r2SCAN run on HfMoAl (Pnma) finished: volume of the conventional unit cell = 211.8 Å³, number of formula units Z = 4